First-principles data

crystal  space group  case  method  remark  result  experimental value
CsUIrS₃  Cmcm  -  r²SCAN+rVV10  -  distance to the convex hull 96 meV atom⁻¹; E_coh 5.23 eV/atom; density 7.43 g/cm^3; formation energy per atom including spin-orbit coupling -1.307 eV/atom  -
HfTaCo  Fmmm  -  DFT (r2SCAN)  -  reflectance at 450 nm 52 %; reflectance at 550 nm 57 %; reflectance at 633 nm 61 %; reflectance at 650 nm 62 %  -
Y₂CuGa₂ (20-1) surface  C2/m  terminated by Y over YGa  DFT (r2SCAN)  -  azimuthally averaged tensile surface stress 1.2 N/m  -
InGa₂Al₃Sb₆  Pmm2  -  DFT (r2SCAN)  -  minimum optical phonon frequency ω_min at the Γ point (imaginary modes negative) 41.60 cm⁻¹; lattice thermal conductivity at room temperature, averaged over x, y and z 18.99 W/(m·K); mean phonon thermal conductivity κph at room temperature, excluding phonon-isotope scattering 19.24 W/(m·K)  -
LaPtSbO₆  P312  -  r²SCAN+rVV10  -  calculated Eg 2.81 eV  -
KNaTiS₃  Cmcm  -  hybrid DFT (HSE06)  -  calculated Eg 2.24 eV  -
Co with La in solid solution (650 K)  -  -  DFT (r2SCAN)  -  intergranular segregation free energy -2.860 eV; grain boundary segregation energy for the lowest-energy site -3.333 eV; solute misfit volume 16.453 Å3  -
β-InSe  P63/mmc  -  optB86b-vdW  -  heat of formation -0.48 eV/atom  InSe (phase not stated): formation enthalpy -28 kcal/mol (298 K)
glassy germanium-antimony-sulfur (36 at.% Ge, 32 at.% Sb and 32 at.% S)  -  -  r²SCAN with HSE06's shift  a learned potential made the glass  index of refraction at 1550 nm 4.180  -
Ba₃SeS₂  Immm  T/K = 600  r²SCAN+rVV10  -  lattice thermal conductivity κL of an individual 100 nm crystallite along the a axis 1.8 W/(m·K); intragranular κ_lat along the b axis (grain size 100 nm) 1.8 W/(m·K); grain-interior phonon thermal conductivity parallel to c at 100 nm grain size 1.6 W/(m·K)  -
VNi₆Zn  P4/mmm  -  r²SCAN with spin–orbit coupling  -  orbital contribution to the V magnetic moment with spins oriented along the c axis -0.002 Bohr magnetons; m_orb(V) for M ∥ a -0.001 Bohr magnetons  -
CaPt₂Ga₂  P4/nmm  -  DFT (r2SCAN)  -  G-modulus 32.0 GPa; Young's modulus 88.1 GPa; Poisson's ratio (μ) 0.38; density 10.2 g/cm^3; bulk modulus 118 GPa; elastic anisotropy index Aᵁ 0.67  -
NbFeCoIr  Pmmm  -  DFT (r2SCAN)  -  average interband ε₂ between 800 and 2500 nm 26  -
BaSr₂CuF₈  P-1  T/K = 300  DFT (r2SCAN)  -  κph 1.4 W/(m·K); kL (no isotope scattering) 1.4 W/(m·K); phonon thermal conductivity for a grain size of 100 nm 1.2 W/(m·K); phonon thermal diffusivity Dph 0.61 mm²/s; isochoric heat capacity per unit volume 2.28 MJ/(m³ K); heat-capacity-weighted anharmonic phonon linewidth as a percentage of frequency 5.8  -
ordered Mg₀.₁₂₅Cd₀.₈₇₅Te  F-43m  -  r²SCAN and r²SCAN+rVV10  signs depend on the cell's orientation  ionic Pockels tensor component r41^ion -0.70 pm/V  -
InZr₄S₈  R-3m  -  r²SCAN+rVV10  -  average partial charge on indium by Bader partitioning 0.94 e; average partial charge on zirconium by Bader partitioning 2.09 e; average partial charge on sulfur by Bader partitioning -1.16 e  -
AgPd₂Sn₄  R-3m  -  PET-OMat-S (machine-learned potential)  without LO-TO splitting  highest-frequency Γ mode without LO–TO splitting 169 cm⁻¹  -
Y₄AuO₇  C2/m  -  DFT (r2SCAN)  -  real part of the dielectric constant at a wavelength of 633 nm 3.8; imaginary part of the dielectric constant at a wavelength of 633 nm 0.07  -
LiIn₄Cl₅  I4/m  -  hybrid DFT (HSE06)  -  calculated Eg 2.39 eV  -
Nb₃Sb(PO₄)₆  R3  -  DFT (r2SCAN)  -  G-modulus 29.3 GPa; Young's modulus 74.4 GPa; Poisson's ratio (μ) 0.27; density 3.27 g/cm^3; bulk modulus 52.5 GPa; elastic anisotropy index Aᵁ 1.4  -
Ga₄Al₂AsSb₅  C2  ε_biax = -1% in the (001) plane  DFT (r2SCAN)  -  orientationally averaged effective hole mass (harmonic average) 0.151 m_0; elastic strain energy 2.035 meV atom⁻¹; average of the two in-plane principal stresses (tension taken as positive) -1.139 GPa  -
CdSbP  C2  Se on P's site, in the growth that favours it most  r²SCAN+rVV10 with HSE06 band edges  -  formation energy in the +1 charge state with the Fermi level at the valence band maximum 0.59 eV; formation energy in the 0 charge state with the Fermi level at the valence band maximum 1.29 eV; formation energy in the -1 charge state with the Fermi level at the valence band maximum 2.34 eV  -
Rb₂Pb₂Ge₂O₇  P-3m1  -  DFT (r2SCAN)  -  distance to the convex hull 0.0 meV atom⁻¹; E_coh 4.44 eV/atom; density 5.79 g/cm^3; formation energy per atom including spin-orbit coupling -1.726 eV/atom  -
LaPtSb  F-43m  -  PET-OMAD-S (machine-learned potential)  -  K0 98 GPa  -